Computed values

triclinic BLiNiO₃ [#2] by r2SCAN+U shifted to the HSE06 gap -> principal refractive index at 589 nm (axis inclined 54° to c) 1.72, 589 nm refractive index along an indicatrix axis inclined at 15° to b 1.78, n (λ = 589 nm, E at 32° to a) 1.80
tetragonal CdHgTe₂ [#122], (110) surface, 13.8 Å thick film by HSE06 -> surface electron affinity χ 4.13 eV
orthorhombic Ag₁₀CaSr [#47] by r²SCAN -> ε″ (interband, 3 eV) 1.5, ε″ (interband, 5 eV) 3.8
Sc2MnCdC [P4/mmm], on the lattice of Sc2MnAuC by SOGGA -> calculated energy band gap 0.00 eV
orthorhombic Cu₂O₃Sn [#44] by r2SCAN + spin-orbit coupling (remark: The undoped crystal's own electrons and holes change the coefficient by 10 μV/K or more up to 10²¹ per cm³ at 300 K, up to 10²¹ at 600 K and up to 10²¹ at 900 K, and the second set's often at heavier doping and lower temperature too. Those values, of which some even have their sign reversed, hang on the overlap, and on giving electrons and holes the same relaxation time. r2SCAN can close a real gap. HSE06 gives these bands no gap) -> intrinsic S at 300 K -14 μV K⁻¹, intrinsic S at 600 K -15 μV K⁻¹, intrinsic S at 900 K -26 μV K⁻¹
CsLuBeSe3 [Cmcm] by r2SCAN+rVV10 -> calculated energy band gap 2.48 eV
monoclinic ClMnS₂Sb [#12] by r²SCAN -> Sb–S nearest-neighbor distance 2.49 Å, Mn–S nearest-neighbor distance 2.51 Å, Mn–Cl nearest-neighbor distance 2.54 Å
cubic ClNaO₃ by r²SCAN -> Fröhlich coupling constant α for holes 13.6, average energy of the polar longitudinal-optic modes 39 meV
orthorhombic In₂Rh₃SnY₃ [#38] by r²SCAN -> total DOS at the Fermi energy calculated with SOC 0.61 per eV per atom
ErCuS2 [Pnma], self-trapped electron by r²SCAN (remark: no self-trapped carrier was found) -> EST 0.00 eV
NaAgAlBS4 [C2] by PBEsol -> lattice parameter along the a axis 8.010 Å, b lattice parameter 9.429 Å, c-axis lattice parameter 5.665 Å, mass density 3.258 g/cc, avg. NN distance rNN 2.146 Å, mean interatomic distance between silver and its 4 nearest neighbouring atoms 2.613 Å
Ca2MgPt4Al3 [P-4m2] by MACE-MPA-0 (machine-learned potential) -> cell volume per atom 19.5 Å³/atom